Simulation summary

TlAgSr2I6 [R3, no. 146] by r²SCAN+rVV10 => mean atoms-in-molecules (AIM) charge on Tl 0.56 e, mean atoms-in-molecules (AIM) charge on Ag 0.42 e, mean atoms-in-molecules (AIM) charge on Sr 1.55 e, mean atoms-in-molecules (AIM) charge on I -0.68 e
Sc3Ir2Si4 [C2/m, no. 12] by DFT-r2SCAN => mean atoms-in-molecules (AIM) charge on Sc 1.58 e, mean atoms-in-molecules (AIM) charge on Ir -2.08 e, mean atoms-in-molecules (AIM) charge on Si -0.14 e